r2SCAN+rVV10 with HSE06 band edges gives a strontium titanate (100)/silicon (100) heterostructure (remark: this method missed its lab check) a valence offset (film less substrate) of -2.77 eV and a conduction offset (film less substrate) of -0.55 eV. In experiments on the interface of Si with SrTiO3, the valence band offset is 2.65 eV (Si's edge is the higher, film, depends on oxygen content, XPS) and the conduction band offset is 0 eV (in size, photoemission).